## monoclinic Ca₇NbSi₄O₁₇F [Pc, #7]
DFT-r2SCAN results
unit-cell volume: 784.8 Å³
number of formula units Z: 2